Computed values

F5KNaORbTi [Imm2, no. 44] | SevenNet-l3i5+D3(BJ) (machine-learned potential) | unit cell volume: 302.9 Å³ | number of atoms in the cell: 20
LiOs2Be7Si2 [Cm] | r2SCAN | unit cell volume (24 atoms): 229.0 Å³
BeSe2Zn [I-42d, no. 122] | PBEsol+D3 | unit cell volume: 303.4 Å³ | number of atoms in the cell: 16
YOs2GeAs [I4mm] | r2SCAN+SOC | unit cell volume (10 atoms): 176.7 Å³ | volume per atom: 17.67 Å³
F7PdScZn [P1, no. 1] | r2SCAN | unit cell volume (20 atoms): 282.0 Å³
Si6TaTi2 [C222, no. 21] | PBEsol | unit cell volume: 251.5 Å³ | number of atoms in the cell: 18
Ge2Pb2STe3 [R3m, no. 160] | r2SCAN | unit cell volume (hexagonal axes, 24 atoms): 712.4 Å³
InO4Rh [P2_1/c, no. 14] | HSE06 | unit cell volume (Z = 2): 137.8 Å³
CaBe2P2 [P-3m1] | r2SCAN | unit cell volume: 80.32 Å³ | number of formula units Z: 1 | volume per atom: 16.06 Å³
FeRh10Ru [C2/m, no. 12] | PET-OMat-S (machine-learned potential) (remark: not the ground state) | unit cell volume (Z = 2): 330.9 Å³
N4NbO4Ta3 [Cm, no. 8] | r2SCAN | unit cell volume: 324.2 Å³ | number of formula units Z: 2
CuNd2Te4 [P2_1, no. 4] | r2SCAN | unit cell volume (14 atoms): 416.1 Å³
Rb2KCuF6 [Fm-3m] | r2SCAN | unit cell volume (40 atoms): 670.8 Å³
AuGaTe2 [I-42d, no. 122] | r2SCAN+rVV10 | unit cell volume: 474.9 Å³ | number of formula units Z: 4
As2AuIn3Te2 [P-4m2, no. 115] | r2SCAN+rVV10 | unit cell volume: 243.4 Å³ | number of formula units Z: 1 | volume per atom: 30.42 Å³
WP2 [C2/m] | r2SCAN | unit cell volume: 176.4 Å³ | number of formula units Z: 4